{"formula": "ZrSi2O6", "sg": "C222, orthorhombic", "xc": "SevenNet-l3i5 (machine-learned potential)", "volume of the conventional unit cell (Z = 2) [Å³]": 316.4, "volume per atom [Å³]": 17.58}